Computed values

* GaAl2P2As (space group Imm2, #44): LDA volume of the unit cell (12 atoms) 249.2 Å³
* NbRh6Ge6 (space group P6/mmm, #191): MACE-MPA-0 (machine-learned potential) unit cell volume (Z = 1) 202.9 Å³